First-principles data

monoclinic HfO2 in P21/c, Sc on Hf's site next to Sr on Hf's site by HSE06 (remark: the host may rearrange around Sc_Hf–Sr_Hf(0); the host may rearrange around Sr_Hf(+1)) => pair binding energy (Sc_Hf^-1 + Sr_Hf^+1 ⇌ (Sc_Hf–Sr_Hf)^0, positive = bound) 0.95 eV
α-quartz SiO2, C_O-Zr_Si pair by HSE06 (remark: the host may rearrange around C_O–Zr_Si(+1)) => pair binding energy (C_O^+1 + Zr_Si^0 ⇌ (C_O–Zr_Si)^+1, positive = bound) 1.01 eV
zinc blende Si0.5Ge0.5, Sb_Si-Vac_Si pair, an ordered alloy by HSE06 (remark: Sb_Si–v_Si(0) can rearrange into a lower defect; Sb_Si–v_Si can rearrange into a lower defect) => pair binding energy (neutral pair from neutral constituents, positive = bound) 1.22 eV
InP, Be_In-Vac_P pair by r²SCAN => pair binding energy (Be_In^-1 + Vac_P^+3 ⇌ (Be_In–Vac_P)^+2, positive = bound) 1.23 eV, pair binding energy (Be_In^-1 + Vac_P^+1 ⇌ (Be_In–Vac_P)^0, positive = bound) 0.71 eV
rhombohedral LaAlO3 in R-3c, N_O-Sr_La pair by PBE0 => pair binding energy (N_O^+4 + Sr_La^-1 ⇌ (N_O–Sr_La)^+3, positive = bound) 0.69 eV, pair binding energy (N_O^+3 + Sr_La^-1 ⇌ (N_O–Sr_La)^+2, positive = bound) 0.51 eV, pair binding energy (N_O^0 + Sr_La^-1 ⇌ (N_O–Sr_La)^-1, positive = bound) 0.01 eV, pair binding energy (N_O^-1 + Sr_La^-1 ⇌ (N_O–Sr_La)^-2, positive = bound) -0.22 eV
wurtzite GaN in P63mc, As on N's site next to interstitial Be by r²SCAN => pair binding energy (As_N^0 + Be_i^+2 ⇌ (As_N–Be_i)^+2, positive = bound) 0.09 eV
ZnO, Vac_O-H_i pair by PBE0 (remark: the atom fills the vacancy) => pair binding energy (Vac_O^0 + H_i^+1 ⇌ (Vac_O–H_i)^+1, positive = bound) 0.86 eV
ZrSiO4 in I41/amd, vacancy of Si next to interstitial H by HSE06 (remark: the host may rearrange around v_Si–H_i(+1); v_Si(0) can rearrange into a lower defect; the host may rearrange around v_Si(0); v_Si can rearrange into a lower defect) => pair binding energy (Vac_Si^0 + H_i^+1 ⇌ (Vac_Si–H_i)^+1, positive = bound) 2.17 eV
cubic Y2O3 in Ia-3, Ge_Y-Ge_Y pair by HSE06 => pair binding energy (Ge_Y^+1 + Ge_Y^+1 ⇌ (Ge_Y–Ge_Y)^+2, positive = bound) 0.41 eV, pair binding energy (Ge_Y^-1 + Ge_Y^+1 ⇌ (Ge_Y–Ge_Y)^0, positive = bound) 1.07 eV, pair binding energy (Ge_Y^-1 + Ge_Y^-1 ⇌ (Ge_Y–Ge_Y)^-2, positive = bound) 0.12 eV
cubic BAs, H_i-H_i pair by r²SCAN => pair binding energy (H_i^0 + H_i^0 ⇌ (H_i–H_i)^0, positive = bound) 1.93 eV
GaAs, As_Ga-Te_As pair by HSE06 => pair binding energy (As_Ga^0 + Te_As^+1 ⇌ (As_Ga–Te_As)^+1, positive = bound) 0.48 eV, pair binding energy (As_Ga^0 + Te_As^+1 + e⁻ ⇌ (As_Ga–Te_As)^0, positive = bound) 0.49 eV
corundum (Al2O3), C_O-Cu_i pair by HSE06 (remark: a level of C_O–Cu_i may be missing) => pair binding energy (E_F at midgap, positive = bound) 1.92 eV, pair binding energy (neutral pair from neutral constituents, positive = bound) 5.88 eV
bixbyite In2O3, Mg_In-Ti_In pair by HSE06 => pair binding energy (Mg_In^0 + Ti_In^+1 ⇌ (Mg_In–Ti_In)^+1, positive = bound) 0.12 eV, pair binding energy (Mg_In^-1 + Ti_In^+1 ⇌ (Mg_In–Ti_In)^0, positive = bound) 0.43 eV
wurtzite AlN in P63mc, C on N's site next to a vacancy of Al by HSE06 (remark: C_N–v_Al(+5) can rearrange into a lower defect; C_N–v_Al(+5) may not be converged; C_N–v_Al can rearrange into a lower defect; C_N(+4) may not be converged; v_Al can rearrange into a lower defect) => pair binding energy (C_N^+4 + Vac_Al^+1 ⇌ (C_N–Vac_Al)^+5, positive = bound) 6.82 eV
Si, Al_Si-Sn_Si pair by r²SCAN => pair binding energy (Al_Si^-1 + Sn_Si^0 ⇌ (Al_Si–Sn_Si)^-1, positive = bound) -0.07 eV
MgO, Ga_Mg-Sc_Mg pair by PBE0 => pair binding energy (Ga_Mg^+1 + Sc_Mg^+1 ⇌ (Ga_Mg–Sc_Mg)^+2, positive = bound) -0.48 eV, pair binding energy (Ga_Mg^-1 + Sc_Mg^+1 ⇌ (Ga_Mg–Sc_Mg)^0, positive = bound) 0.62 eV, pair binding energy (Ga_Mg^-1 + Sc_Mg^0 ⇌ (Ga_Mg–Sc_Mg)^-1, positive = bound) 0.46 eV
β-Ga2O3, Zn_Ga-Vac_O pair by PBE0 => pair binding energy (Zn_Ga^-1 + Vac_O^+2 ⇌ (Zn_Ga–Vac_O)^+1, positive = bound) 1.32 eV, pair binding energy (Zn_Ga^-1 + Vac_O^0 ⇌ (Zn_Ga–Vac_O)^-1, positive = bound) 0.51 eV
hexagonal La2O3 in P-3m1, Zr_La-Vac_La pair by HSE06 (remark: a level of Zr_La(0) may be missing) => pair binding energy (Zr_La^0 + Vac_La^-3 ⇌ (Zr_La–Vac_La)^-3, positive = bound) 0.41 eV
InGaZnO4 in P2/m, F_O-Sn_Ga pair, an ordered alloy by HSE06 => pair binding energy (E_F at the VBM, positive = bound) -0.80 eV, pair binding energy (E_F at midgap, positive = bound) -0.80 eV, pair binding energy (E_F at the CBM, positive = bound) -0.29 eV, pair binding energy (neutral pair from neutral constituents, positive = bound) -0.29 eV
CuAu-I ordered InGaAs2 in P-4m2, Be on Ga's site next to Si on In's site, an ordered alloy by HSE06 => pair binding energy (Be_Ga^-1 + Si_In^+1 ⇌ (Be_Ga–Si_In)^0, positive = bound) 0.24 eV
monoclinic ZrO2, N_O-F_i pair by PBE0 (remark: N_O–F_i(+4) can rearrange into a lower defect; the host may rearrange around N_O–F_i(+4); N_O–F_i can rearrange into a lower defect; the host may rearrange around F_i(0); F_i can rearrange into a lower defect) => pair binding energy (N_O^+4 + F_i^0 ⇌ (N_O–F_i)^+4, positive = bound) 1.88 eV
wurtzite BeO in P63mc, B on Be's site next to B on Be's site by HSE06 (remark: the host may rearrange around B_Be–B_Be(-4); B_Be–B_Be(-4) may not be converged) => pair binding energy (B_Be^-3 + B_Be^-1 ⇌ (B_Be–B_Be)^-4, positive = bound) 2.58 eV
beta-Si3N4, Al_Si-Si_N pair by HSE06 (remark: Al_Si–Si_N(+4) may not be converged) => pair binding energy (Al_Si^0 + Si_N^+2 + 2 h⁺ ⇌ (Al_Si–Si_N)^+4, positive = bound) 3.56 eV